Computed values

Co3Pt4Cu [P4/mmm] by DFT (r2SCAN) => shear elastic modulus 91.5 GPa, Young's modulus 242 GPa, Poisson's ratio σ 0.32, density 15.8 g/cm^3, bulk modulus (K) 224 GPa, A^U 1.4
Li4CdP2 [Cc] by r²SCAN+rVV10 => shear elastic modulus 39 GPa, Young's modulus 93 GPa